Computed values

Task: estimate the DFT-r2SCAN result for NdAu2In (Fm-3m) (remark: 4f levels left out).
Answer: energy above the convex hull 2 meV per atom, N(EF) 0.37 per eV per atom, Sommerfeld constant without mass enhancement 3.48 mJ/(mol K²), theoretical density 12.17 g/cm^3 and energy of formation including the spin-orbit interaction -0.757 eV per atom

Task: estimate the PBEsol+DMFT result for 1T-vanadium diselenide (VSe2) (+0.8% biaxial strain in the (0001) plane).
Answer: γel 13.122 mJ/(mol K²)

Task: estimate the PET-OMAD-S (machine-learned potential) result for InGa2Al2As5 (I-4m2).
Answer: softest optical mode frequency at q = 0 (negative if unstable) 47.39 1/cm, average linear CTE at 300 K 3.665 ppm/°C, mode-averaged Grüneisen parameter at T = 300 K 0.431, molar heat capacity at constant pressure and 300 K 230.2 J/(mol K) and S_298.15 337.7 J/(mol K)

Q: What does DFT-r2SCAN give for Sr3Pt8Ga (R3m)?
A: The energy above the convex hull is 70 meV per atom, the cohesive energy is 5.27 eV per atom, the N(EF) is 0.36 per eV per atom, the Sommerfeld constant without mass enhancement is 10.1 mJ/(mol K²), the theoretical density is 13.48 g/cm^3 and the energy of formation including the spin-orbit interaction is -0.756 eV per atom.

Task: estimate the PBEsol+DMFT result for LaCuN3 (R-3m).
Answer: γel 7.270 mJ/(mol K²)

Q: What does DFT-r2SCAN give for ScNbO4 (Pnc2)?
A: The vibrational entropy at 50 K is 3.6 J/(mol K), the vibrational entropy at 100 K is 19.8 J/(mol K), the vibrational entropy at 200 K is 63.0 J/(mol K), the vibrational entropy at 298 K is 102.6 J/(mol K), the vibrational entropy at 600 K is 191.4 J/(mol K) and the vibrational entropy at 1000 K is 264.0 J/(mol K).

Q: What does PBEsol+DMFT give for Zr3Mn2Zn (P4/mmm)?
A: The γel is 21.888 mJ/(mol K²).

Q: What does r²SCAN+rVV10 give for C8H14O12Sr2 (P21/c)?
A: The heat capacity at 50 K and constant volume is 83 J/(mol K), the heat capacity at 100 K and constant volume is 194 J/(mol K), the heat capacity at 200 K and constant volume is 324 J/(mol K), the heat capacity at 298 K and constant volume is 418 J/(mol K), the heat capacity at 600 K and constant volume is 605 J/(mol K) and the heat capacity at 1000 K and constant volume is 724 J/(mol K).

Task: estimate the DFT-r2SCAN result for SrCa2 (P4/nmm).
Answer: energy above the convex hull 19 meV per atom, N(EF) 1.13 per eV per atom, Sommerfeld constant without mass enhancement 7.98 mJ/(mol K²) and theoretical density 1.96 g/cm^3

Q: What does r²SCAN+rVV10 give for Zr2SeS3 (Pmn2_1)?
A: The vibrational entropy at 50 K is 18.0 J/(mol K), the vibrational entropy at 100 K is 56.4 J/(mol K), the vibrational entropy at 200 K is 128.4 J/(mol K), the vibrational entropy at 298 K is 180.6 J/(mol K), the vibrational entropy at 600 K is 280.2 J/(mol K) and the vibrational entropy at 1000 K is 355.8 J/(mol K).

Q: What does DFT-r2SCAN give for SrCo2Si (P6_3/mmc)?
A: The energy above the convex hull is 32 meV per atom, the cohesive energy is 4.26 eV per atom, the N(EF) is 0.23 per eV per atom, the Sommerfeld constant without mass enhancement is 2.12 mJ/(mol K²) and the theoretical density is 4.99 g/cm^3.

Task: estimate the r²SCAN+rVV10 result for TlAgTe (Pnma).
Answer: heat capacity at 50 K and constant volume 54.6 J/(mol K), heat capacity at 100 K and constant volume 68.1 J/(mol K), heat capacity at 200 K and constant volume 72.9 J/(mol K), heat capacity at 298 K and constant volume 74.1 J/(mol K), heat capacity at 600 K and constant volume 74.7 J/(mol K) and heat capacity at 1000 K and constant volume 74.7 J/(mol K)

Q: What does DFT-r2SCAN give for Zr6IrCu5 (Cmmm)?
A: The energy above the convex hull is 54 meV per atom, the cohesive energy is 5.33 eV per atom, the N(EF) is 0.85 per eV per atom, the Sommerfeld constant without mass enhancement is 24.0 mJ/(mol K²), the theoretical density is 8.42 g/cm^3 and the energy of formation including the spin-orbit interaction is -0.270 eV per atom.

Q: What does r²SCAN+rVV10 give for RuSnSb6 (C2/m)?
A: The energy above the convex hull is 96 meV per atom, the cohesive energy is 3.39 eV per atom, the N(EF) is 0.30 per eV per atom, the Sommerfeld constant without mass enhancement is 5.68 mJ/(mol K²), the theoretical density is 6.89 g/cm^3 and the energy of formation including the spin-orbit interaction is -0.018 eV per atom.

Q: What does PBEsol+DMFT give for HfFe4Ge2 (P4_2/mnm)?
A: The γel is 100.24 mJ/(mol K²).

Task: estimate the PBEsol, quasi-harmonic to first order, at constant pressure, with the electrons' part, if any result for Nd2NiMnO6 double perovskite.
Answer: constant-pressure heat capacity at 300 K calculated with PBEsol 201 J/(mol K)